| compound | space group | functional | result |
|---|---|---|---|
| trigonal LiZnSn₂ | No. 164 | GGA-PBE | volume of the conventional unit cell (Z = 1) 90.99 Å³ |
| Cd6S3Se2Te | P-4m2 | BEEF-vdW | volume of the conventional unit cell 354.6 Å³; number of atoms in the cell 12 |
| tetragonal Sc₃Ru₂Al | No. 123 | PET-OMAD-S (machine-learned potential) | volume of the conventional unit cell (Z = 1) 101.5 Å³ |
| beta-quartz germania | - | r2SCAN meta-GGA | volume of the conventional unit cell 147.0 Å³; number of atoms in the cell 9; volume per atom 16.33 Å³ |
| monoclinic Mg₂CdHgSe₄ | No. 8 | r2SCAN meta-GGA | volume of the conventional unit cell 443.4 Å³; number of formula units Z 2 |
| tetragonal Ba₄ScZr₂TaO₁₂ | No. 139 | r2SCAN meta-GGA | volume of the conventional unit cell 578.0 Å³; number of formula units Z 2 |
| orthorhombic ordered AlP₀.₄As₀.₂Sb₀.₄ | No. 44 | SevenNet-0 (machine-learned potential) | volume of the conventional unit cell (20 atoms) 489.2 Å³; volume per atom 24.46 Å³ |
| CaPdZnGe | R3m | r2SCAN meta-GGA | volume of the conventional unit cell (hexagonal axes, Z = 3) 247.5 Å³; volume per atom 20.62 Å³ |
| cubic Cd₃HgO₄ | No. 221 | GGA-PBEsol | volume of the conventional unit cell 105.8 Å³; number of formula units Z 1; volume per atom 13.22 Å³ |
| Mg2CdZnSe4 | I-42m | r²SCAN+rVV10 | volume of the conventional unit cell 409.9 Å³; number of formula units Z 2 |
| monoclinic KCrAs₂O₇ | No. 5 | SevenNet-0 (machine-learned potential) | volume of the conventional unit cell (Z = 2) 404.6 Å³ |
| rhombohedral Sr₂Ac₆O₁₁ | No. 166 | r2SCAN meta-GGA | volume of the conventional unit cell (hexagonal axes) 1045 Å³; number of atoms in the cell 57; volume per atom 18.33 Å³ |
| orthorhombic thulium orthochromite | No. 62 | r²SCAN+U | volume of the conventional unit cell (Z = 4) 212.6 Å³ |
| orthorhombic CaMgAl | No. 74 | SevenNet-0 (machine-learned potential) | volume of the conventional unit cell 292.3 Å³; number of formula units Z 4 |
| orthorhombic InAl₃P₂Sb₂ | No. 35 | B3PW91 | volume of the conventional unit cell 415.6 Å³; number of formula units Z 2 |
| hexagonal Re₂C | No. 186 | r2SCAN meta-GGA | volume of the conventional unit cell 138.6 Å³; number of atoms in the cell 12 |
| TaNb | Cmmm | SevenNet-l3i5 (machine-learned potential) | volume of the conventional unit cell 73.21 Å³; number of formula units Z 2 |
| monoclinic GeSeS₃ | No. 5 | r²SCAN+rVV10 | volume of the conventional unit cell (20 atoms) 533.8 Å³ |
| rhombohedral La(SO₄)Br | No. 160 | r²SCAN+D3 | volume of the conventional unit cell (hexagonal axes, Z = 3) 361.0 Å³ |
| zinc-blende manganese telluride | - | r2SCAN meta-GGA | volume of the conventional unit cell 251.3 Å³; number of formula units Z 4 |
| trigonal Na₂Zn₂Mo₂O₉ | No. 165 | HSE06 hybrid DFT | volume of the conventional unit cell (Z = 2) 358.2 Å³ |
| D022 VNi₃ | - | PET-OMat-S (machine-learned potential) | volume of the conventional unit cell 89.33 Å³; number of atoms in the cell 8 |
| tetragonal Hf₂TaFe | No. 123 | r2SCAN meta-GGA | volume of the conventional unit cell 71.32 Å³; number of formula units Z 1 |
| rock-salt ZrC | Fm-3m | GGA-PBE | volume of the conventional unit cell 104.5 Å³; number of atoms in the cell 8 |